Computed values

formula & symmetry & functional & result \\
\hline
C4 Si3 Zr1 & R3m & r2SCAN meta-GGA & volume of the conventional unit cell (hexagonal axes, 24 atoms) 282.3 Å³ \\
Ni1 W1 & Pmm2 & DFT (PBEsol) & volume of the conventional unit cell (Z = 3) 78.61 Å³ \\